Computed values

crystal; space group; functional; remark; ratio of bulk modulus to shear modulus; vl [km s⁻¹]; transverse sound velocity [km s⁻¹]; vm [km s⁻¹]; θ_Debye [K]; minimal lattice thermal conductivity (k_min) [W/m-K]
Pd9Mn2Sb; P4/mmm, No. 123; DFT (r2SCAN); metallic, and in good metals electrons carry most of the heat; 3.12; 4.64; 2.20; 2.47; 297; 0.82
Y4GeSbTe2; P2/m, No. 10; r2SCAN+rVV10; metallic, and in good metals electrons carry most of the heat; 1.57; 4.57; 2.68; 2.97; 290; 0.59